Task: estimate the revPBE+D3 result for orthorhombic CsHO (Cmc21).
Answer: unit cell dimension a 4.457 angstrom, b 11.755 angstrom and c 4.510 angstrom

Q: What does r²SCAN give for tetragonal AgCaPdSi2 (I-4m2)?
A: The unit cell dimension a is 4.240 angstrom, the c is 10.08 angstrom, the mass per unit volume is 5.693 g/cm³ and the mean distance to the closest neighbouring atom is 2.578 angstrom.